tetragonal SrPt2GeAl (I-4m2, tetragonal) was studied in GGA-PBEsol, where its volume of the conventional unit cell (10 atoms) equals 196.0 Å³.

Within r²SCAN, rhombohedral Ta2Cr3Ga (R-3m, rhombohedral) is found to have a unit cell volume (hexagonal axes) of 250.6 Å³ and a number of formula units Z of 3.

Within r²SCAN+U, trigonal KFe4O7 (P312, trigonal) is found to have a unit cell volume (Z = 1) of 157.3 Å³.

Within GGA-PBEsol, monoclinic Y6CP2S3 (C2/m, monoclinic) is found to have a cell volume (Z = 2) of 488.1 Å³.

hexagonal Nb3MoN4 (P-6m2, hexagonal) was studied in r²SCAN, where its volume of the conventional unit cell equals 85.20 Å³, its number of formula units Z equals 1 and its volume per atom equals 10.65 Å³.

hexagonal NaMn3Te4 (P63/mmc, hexagonal) was studied in r²SCAN, where its cell volume equals 417.1 Å³ and its number of atoms in the cell equals 16.

trigonal GaAl2As3 (P3m1, trigonal) was studied in r²SCAN, where its unit cell volume equals 137.0 Å³, its number of formula units Z equals 1 and its volume per atom equals 22.83 Å³.

cubic ZrHg3 (Pm-3m, cubic) was studied in PET-OMAD-S (machine-learned potential), where its cell volume equals 82.70 Å³ and its number of formula units Z equals 1.

W3Ru (Immm) was studied in r²SCAN, where its unit cell volume equals 123.4 Å³ and its number of atoms in the cell equals 8.

monoclinic C7H8KNO3 (P21/c, monoclinic) was studied in r²SCAN+rVV10, where its unit-cell volume equals 788.0 Å³ and its number of atoms in the cell equals 80.

Within GGA-PBEsol, rhombohedral K4ZnAs2 (R-3m, rhombohedral) is found to have a conventional cell volume (hexagonal axes, Z = 3) of 749.0 Å³ and a volume per atom of 35.66 Å³.

Within r²SCAN+D3(BJ), triclinic C9H7N3OSe (P-1, triclinic) is found to have a cell volume V (42 atoms) of 444.4 Å³.